First-principles data

We ran HSE06 on Cs2TeI in Cmcm and found that its calculated electronic band gap is 0.00 eV.
We ran HSE12s on wolframite-type scandium orthotantalate (+0.75% (010) biaxial strain) and found that its calculated electronic band gap is 6.14 eV.